Simulation summary

formula	space group	case	theory	chemical shift of the core level [eV]	initial-state core-level shift [eV]	final-state screening contribution to the chemical shift [eV]
rhombohedral yttrium oxide fluoride	R-3m, #166	inner-shell 1s electrons of F atoms, reference: LiF, in space group 225	r²SCAN	1.48	2.66	-1.17